Calculated properties

Crystal & Symmetry & Case & Theory & Isotropic Eliashberg Tc [K] \\
\hline
SnRuNb & F-43m & - & isotropic Eliashberg theory in r2SCAN & 17.1 \\
YTm6S8 & Fm-3m & - & isotropic Eliashberg theory in r2SCAN & 0.3 \\
Nb5Ta2Hf & R-3m & - & isotropic Eliashberg theory in r2SCAN & 12.7 \\
MgKB4 & P6/mmm & spin-orbit: if heavy & isotropic Eliashberg theory in r2SCAN & 23.4 \\
InSbTe & P-3m1 & - & isotropic Eliashberg theory in r2SCAN & 4.3 \\
FeB-type TiSi & Pnma & - & isotropic Eliashberg theory in PBEsol & 0.0 \\
Ir4Si5 & P21/m & - & isotropic Eliashberg theory in r2SCAN & 0.0 \\